Calculated properties

formula; symmetry; system; theory; result
ZrCrFe; Amm2; -; r2SCAN; "distance to the convex hull 119 meV atom⁻¹; cohesive energy of the solid 4.59 eV per atom; electronic DOS g(E_F) 0.75 per eV per atom; bare Sommerfeld coefficient 5.31 mJ/(mol K²); volumetric mass density 7.11 g/cm^3"
Co4NiAg; Amm2; -; PBEsol+DMFT; Sommerfeld constant 195.30 mJ/(mol K²)
AgCu2GaSe4; I-42m; -; PBEsol+DMFT; Sommerfeld constant 16.632 mJ/(mol K²)
NbBSe; R-3m; uniaxially strained by +0.75% along [1-100]; PBEsol+DMFT; Sommerfeld constant 1.818 mJ/(mol K²)
Ca2ZnSi; Amm2; -; r2SCAN; "distance to the convex hull 51 meV atom⁻¹; cohesive energy of the solid 3.01 eV per atom; electronic DOS g(E_F) 0.40 per eV per atom; bare Sommerfeld coefficient 3.76 mJ/(mol K²); volumetric mass density 2.86 g/cm^3"
Cu2V2O7; Fdd2; -; r2SCAN; "phonon contribution to the entropy (T = 50 K) 24 J/(mol K); phonon contribution to the entropy (T = 100 K) 69 J/(mol K); phonon contribution to the entropy (T = 200 K) 160 J/(mol K); phonon contribution to the entropy (T = 298 K) 233 J/(mol K); phonon contribution to the entropy (T = 600 K) 393 J/(mol K); phonon contribution to the entropy (T = 1000 K) 525 J/(mol K)"
In4Te3 (tetraindium tritelluride); Pnnm; -; a learned potential, harmonic, at constant volume, without any electrons' part, on a structure that the potential relaxed and DFT didn't; constant-volume heat capacity C_V at 298 K (MLIP, harmonic approximation) 170.8 J/(mol K)
MgNbPt2; P4/mmm; -; r2SCAN; "distance to the convex hull 2 meV atom⁻¹; cohesive energy of the solid 5.68 eV per atom; electronic DOS g(E_F) 0.32 per eV per atom; bare Sommerfeld coefficient 3.08 mJ/(mol K²); volumetric mass density 13.31 g/cm^3; formation energy with SOC -0.788 eV per atom"